Zr2VAg (space group No. 123) by DFT-r2SCAN → density of states at the Fermi level 0.78 per eV per atom
ScPdAl (space group Pnma) by DFT-r2SCAN → density of states at the Fermi level 0.45 per eV per atom
YAgAu4Al2 (space group R-3m) by DFT-r2SCAN → density of states at the Fermi level 0.35 per eV per atom
Cu3SbS4 (space group No. 215) by DFT-r2SCAN → density of states at the Fermi level 0.21 per eV per atom